Calculated properties

Task: estimate the r²SCAN result for Sb2(SO4)3 (space group R-3).
Answer: energy above the convex hull 21 meV atom⁻¹, cohesive energy Ec 4.19 eV atom⁻¹, ρ 3.30 g/cm^3 and formation energy per atom including spin-orbit coupling -1.356 eV atom⁻¹
As measured, Sb2(SO4)3 (P21/c) has a formation enthalpy of -2402.5 kJ/mol (298 K).

Task: estimate the r2SCAN+rVV10 result for Ag2ZnP2S6 (space group C2/c, monoclinic).
Answer: energy above the convex hull 0.0 meV atom⁻¹, cohesive energy Ec 3.44 eV atom⁻¹ and ρ 3.97 g/cm^3

Q: What does r2SCAN+U give for K2MnU3O12 (space group R-3m)?
A: The energy above the convex hull is 81 meV atom⁻¹ and the ρ is 5.60 g/cm^3.

Task: estimate the r2SCAN+rVV10 result for Ba6Sb2N (space group Cmce, orthorhombic).
Answer: energy above the convex hull 33 meV atom⁻¹, cohesive energy Ec 3.61 eV atom⁻¹, ρ 4.91 g/cm^3 and formation energy per atom including spin-orbit coupling -0.971 eV atom⁻¹

Task: estimate the r2SCAN+rVV10 result for Rb3TcCl7 (space group Cm).
Answer: energy above the convex hull 90 meV atom⁻¹, cohesive energy Ec 3.42 eV atom⁻¹ and ρ 2.98 g/cm^3

Task: estimate the r2SCAN+U result for NaLaCu2F8 (space group I422, tetragonal).
Answer: energy above the convex hull 17 meV atom⁻¹ and ρ 4.59 g/cm^3

Q: What does r2SCAN+rVV10 give for LiTlPaTe3 (space group P21/m, monoclinic)?
A: The energy above the convex hull is 30 meV atom⁻¹, the cohesive energy Ec is 3.95 eV atom⁻¹, the ρ is 6.76 g/cm^3 and the formation energy per atom including spin-orbit coupling is -0.863 eV atom⁻¹.

Q: What does r2SCAN+rVV10 give for KPuI6 (space group R-3, rhombohedral)?
A: The energy above the convex hull is 140 meV atom⁻¹, the cohesive energy Ec is 2.67 eV atom⁻¹, the ρ is 4.85 g/cm^3 and the formation energy per atom including spin-orbit coupling is -1.035 eV atom⁻¹.

Task: estimate the r2SCAN+rVV10 result for CsAgThTe3 (space group Cmcm).
Answer: energy above the convex hull 0.0 meV atom⁻¹, cohesive energy Ec 4.18 eV atom⁻¹, ρ 6.44 g/cm^3 and formation energy per atom including spin-orbit coupling -1.209 eV atom⁻¹

Q: What does r2SCAN+U+rVV10 give for Cs2LiVCl6 (space group P-3m1)?
A: The energy above the convex hull is 0.0 meV atom⁻¹ and the ρ is 3.37 g/cm^3.

Task: estimate the r2SCAN+rVV10 result for Tl6ICl5 (space group C2/m, monoclinic).
Answer: energy above the convex hull 42 meV atom⁻¹, cohesive energy Ec 2.94 eV atom⁻¹, ρ 6.38 g/cm^3 and formation energy per atom including spin-orbit coupling -1.004 eV atom⁻¹

Task: estimate the r2SCAN+U result for CoTi(PO4)2 (space group P-1, triclinic).
Answer: energy above the convex hull 34 meV atom⁻¹ and ρ 3.53 g/cm^3

Q: What does r2SCAN+rVV10 give for NaZn2GaCl6 (space group C2/c, monoclinic)?
A: The energy above the convex hull is 74 meV atom⁻¹, the cohesive energy Ec is 2.95 eV atom⁻¹ and the ρ is 2.82 g/cm^3.

Task: estimate the r2SCAN+rVV10 result for KMnPSe5 (space group C2/m).
Answer: energy above the convex hull 33 meV atom⁻¹, cohesive energy Ec 3.30 eV atom⁻¹ and ρ 4.03 g/cm^3

Task: estimate the r²SCAN result for Na2PbPa2O7 (space group Imm2, orthorhombic).
Answer: energy above the convex hull 68 meV atom⁻¹, cohesive energy Ec 6.04 eV atom⁻¹, ρ 7.01 g/cm^3 and formation energy per atom including spin-orbit coupling -2.896 eV atom⁻¹

Q: What does r²SCAN give for RbK2LuV2O8 (space group P-3m1, trigonal)?
A: The energy above the convex hull is 0.0 meV atom⁻¹, the cohesive energy Ec is 5.58 eV atom⁻¹ and the ρ is 4.15 g/cm^3.